DFT results

Within r²SCAN, Sc3GaN (Pm-3m, #221) is found to have an average Sc vibrational frequency ω_av of 226 cm^-1, an average Ga vibrational frequency ω_av of 138 cm^-1 and an average N vibrational frequency ω_av of 491 cm^-1.

NaSmCoWO6 (P21, #4) was studied in r²SCAN+U, where its average Na vibrational frequency ω_av equals 180 cm^-1, its average Sm vibrational frequency ω_av equals 139 cm^-1, its average Co vibrational frequency ω_av equals 207 cm^-1, its average W vibrational frequency ω_av equals 196 cm^-1 and its average O vibrational frequency ω_av equals 437 cm^-1.

Mg2ScWO6 (P1, #1) was studied in r²SCAN+U, where its average Mg vibrational frequency ω_av equals 322 cm^-1, its average Sc vibrational frequency ω_av equals 288 cm^-1, its average W vibrational frequency ω_av equals 184 cm^-1 and its average O vibrational frequency ω_av equals 446 cm^-1.

Nb3Sb2Te5 (I-43m, #217) was studied in r²SCAN, where its average Nb vibrational frequency ω_av equals 202 cm^-1, its average Sb vibrational frequency ω_av equals 136 cm^-1 and its average Te vibrational frequency ω_av equals 130 cm^-1.